{"formula": "MoNiRu", "sg": "P-6m2", "xc": "SevenNet-0 (machine-learned potential)", "cell volume (Z = 1) [Å³]": 40.47}
{"formula": "Mg2InN", "sg": "#166", "xc": "GGA-PBEsol", "cell volume (hexagonal axes, Z = 3) [Å³]": 202.0, "volume per atom [Å³]": 16.84}
{"formula": "InAlSb2", "sg": "P-4m2", "xc": "LDA", "cell volume [Å³]": 122.4, "number of formula units Z": 1}
{"formula": "ScGaCO", "sg": "P63mc", "xc": "MACE-MPA-0 (machine-learned potential)", "cell volume (8 atoms) [Å³]": 95.66}